Calculated properties

K3S8TiY3 (R-3m, rhombohedral) by r2SCAN with spin–orbit coupling => spin splitting of the valence band 0.00 meV, valence-band spin-splitting constant 0.00 eV Å, conduction-band spin splitting 0.00 meV, spin-splitting parameter α of the conduction band 0.00 eV Å
AsCs4Rb2Sb (P-6m2, hexagonal) by r2SCAN+rVV10 => volume 48.2 Å³/atom
Ba3Ga2N4 (Pnna, orthorhombic) by TASK => excess of the minimum direct energy gap over E_g (DFT, TASK functional) 0.14 eV
LaMgNi2Zn2 (P-3m1, trigonal) by r²SCAN => density of states at the Fermi level 0.41 per eV per atom